First-principles data

1. TaOF3 (Cmcm), at 300 K: r2SCAN+rVV10 lattice contribution to the thermal conductivity along a within one grain of size 100 nm 1.1 W/(m K), single-grain lattice thermal conductivity κ_l (b axis, 100 nm grain) 6.0 W/(m K), intragrain lattice thermal conductivity along c for a grain size of 100 nm 8.1 W/(m K)
2. CuMnTeO6 (P42nm), at 300 K: r2SCAN+U lattice contribution to the thermal conductivity along a within one grain of size 100 nm 6.9 W/(m K), single-grain lattice thermal conductivity κ_l (b axis, 100 nm grain) 6.9 W/(m K), intragrain lattice thermal conductivity along c for a grain size of 100 nm 7.8 W/(m K)